Simulation summary

With SevenNet-0 (machine-learned potential), we obtain for L11 PtCu (+3% [0001] uniaxial strain) a strain energy Es of 8.473 meV/atom and a uniaxial stress (tension positive) of 6.109 GPa.

With GGA-PBEsol, we obtain for marcasite-type RuAs2 [Pnnm] (-2.25% biaxial strain in the (100) plane, other dimensions held) a strain energy Es of 22.05 meV/atom and a mean biaxial stress (tension positive) of -9.833 GPa.

With rev-vdW-DF2, we obtain for Si2CSn [Fmm2] (+2% [001] uniaxial strain, lateral dimensions fixed) a strain energy Es of 3.989 meV/atom and a uniaxial stress (tension positive) of 3.298 GPa.

With PBE+SOC, we obtain for LiI [Fm-3m] (-1% [001] uniaxial strain) a strain energy Es of 0.224 meV/atom and a uniaxial stress (tension positive) of -0.269 GPa.

Calculations on tetragonal K2SnBr6 [P4/mnc] ((001) plane strained biaxially by +2.4%, remaining dimensions unchanged) with PBE+D3 yield a strain energy Es of 3.644 meV/atom and a mean biaxial stress (tension positive) of 0.689 GPa.

With GGA-PBEsol, we obtain for MgCdHgSe3 [P3m1] ((11-20) plane strained biaxially by -1.6%) a strain energy Es of 3.305 meV/atom and a mean biaxial stress (tension positive) of -1.134 GPa.

With PBE+D3, we obtain for zinc-blende GaSb [F-43m] (-0.75% biaxial strain in the (110) plane) a strain energy Es of 1.165 meV/atom and a mean biaxial stress (tension positive) of -0.789 GPa.

Calculations on 2H-SiC [P6_3mc] (+1.2% [0001] uniaxial strain) with revPBE yield a strain energy Es of 2.370 meV/atom and a uniaxial stress (tension positive) of 5.972 GPa.

Calculations on rhombohedral KNbO3 [R3m] (+1% uniaxial strain along [0001]) with LDA yield a strain energy Es of 0.818 meV/atom and a uniaxial stress (tension positive) of 2.171 GPa.

With RPBE, we obtain for zinc-blende ZnSe [F-43m] (+1% biaxial strain in the (111) plane) a strain energy Es of 1.415 meV/atom and a mean biaxial stress (tension positive) of 0.896 GPa.

With rigid-ion Morse (force field), we obtain for rutile SnO2 [P4_2/mnm] ((001) plane strained biaxially by +1.6%) a strain energy Es of 7.558 meV/atom and a mean biaxial stress (tension positive) of 6.171 GPa.

Calculations on orthorhombic NiSi [Pnma] ((001) plane strained biaxially by -2%) with PET-OMAD-S (machine-learned potential) yield a strain energy Es of 8.497 meV/atom and a mean biaxial stress (tension positive) of -5.807 GPa.